r2SCAN meta-GGA run on Ti-V-Rh compound TiVRh6 (P4/mmm) finished: distance to the convex hull = 0.0 meV per atom, cohesive energy of the solid = 5.80 eV per atom, electronic DOS g(E_F) = 0.58 per eV per atom, bare Sommerfeld coefficient = 10.96 mJ/(mol K²), mass density = 10.86 g/cm^3
r2SCAN meta-GGA run on Sc2Mg7 (P-31m) finished: distance to the convex hull = 48 meV per atom, cohesive energy of the solid = 2.21 eV per atom, electronic DOS g(E_F) = 0.51 per eV per atom, bare Sommerfeld coefficient = 10.89 mJ/(mol K²), mass density = 2.06 g/cm^3
r2SCAN meta-GGA run on Sr4AuGa3 (Pmm2) finished: distance to the convex hull = 46 meV per atom, cohesive energy of the solid = 2.93 eV per atom, electronic DOS g(E_F) = 0.79 per eV per atom, bare Sommerfeld coefficient = 14.88 mJ/(mol K²), mass density = 5.10 g/cm^3, heat of formation with spin-orbit effects included = -0.542 eV per atom
r2SCAN meta-GGA run on VCr2Pd8 (C2/m) finished: distance to the convex hull = 17 meV per atom, cohesive energy of the solid = 4.23 eV per atom, electronic DOS g(E_F) = 0.85 per eV per atom, bare Sommerfeld coefficient = 22.0 mJ/(mol K²), mass density = 10.35 g/cm^3
r2SCAN meta-GGA run on V-Ni-Ga compound VNi12Ga3 (P4/mmm) finished: distance to the convex hull = 0.0 meV per atom, cohesive energy of the solid = 4.60 eV per atom, electronic DOS g(E_F) = 0.53 per eV per atom, bare Sommerfeld coefficient = 20.0 mJ/(mol K²), mass density = 9.10 g/cm^3
r2SCAN meta-GGA run on Ba-Pd-Sn compound Ba2Pd3Sn (R-3m) finished: distance to the convex hull = 99 meV per atom, cohesive energy of the solid = 3.91 eV per atom, electronic DOS g(E_F) = 0.72 per eV per atom, bare Sommerfeld coefficient = 10.26 mJ/(mol K²), mass density = 8.27 g/cm^3, heat of formation with spin-orbit effects included = -0.637 eV per atom
r2SCAN meta-GGA run on yttrium nickel iridium phosphide Y2Ni3IrP4 (P-4m2) finished: distance to the convex hull = 87 meV per atom, cohesive energy of the solid = 5.32 eV per atom, electronic DOS g(E_F) = 0.41 per eV per atom, bare Sommerfeld coefficient = 9.7 mJ/(mol K²), mass density = 7.60 g/cm^3, heat of formation with spin-orbit effects included = -1.034 eV per atom
r2SCAN meta-GGA run on Sc-Pd-Ga compound Sc2Pd3Ga5 (Cmc21) finished: distance to the convex hull = 45 meV per atom, cohesive energy of the solid = 4.18 eV per atom, electronic DOS g(E_F) = 0.36 per eV per atom, bare Sommerfeld coefficient = 8.6 mJ/(mol K²), mass density = 7.51 g/cm^3
r2SCAN meta-GGA run on Sc3RuPd2Ga3 (P-62m) finished: distance to the convex hull = 2 meV per atom, cohesive energy of the solid = 4.71 eV per atom, electronic DOS g(E_F) = 0.61 per eV per atom, bare Sommerfeld coefficient = 12.87 mJ/(mol K²), mass density = 7.21 g/cm^3
r2SCAN meta-GGA run on C15 LaPt2 finished: distance to the convex hull = 10 meV per atom, cohesive energy of the solid = 6.25 eV per atom, electronic DOS g(E_F) = 0.30 per eV per atom, bare Sommerfeld coefficient = 2.13 mJ/(mol K²), mass density = 14.68 g/cm^3, heat of formation with spin-orbit effects included = -1.136 eV per atom; vs observed: Sommerfeld coefficient = 1.17 mJ/(mol K²) (low-temperature heat capacity)
r2SCAN meta-GGA run on SrRu2Ga3 (Cmcm) finished: distance to the convex hull = 0.0 meV per atom, cohesive energy of the solid = 4.24 eV per atom, electronic DOS g(E_F) = 0.52 per eV per atom, bare Sommerfeld coefficient = 7.44 mJ/(mol K²), mass density = 7.33 g/cm^3
r2SCAN meta-GGA run on barium zinc gallium germanide BaZnGaGe2 (I-4m2) finished: distance to the convex hull = 65 meV per atom, cohesive energy of the solid = 3.22 eV per atom, electronic DOS g(E_F) = 0.20 per eV per atom, bare Sommerfeld coefficient = 2.35 mJ/(mol K²), mass density = 6.19 g/cm^3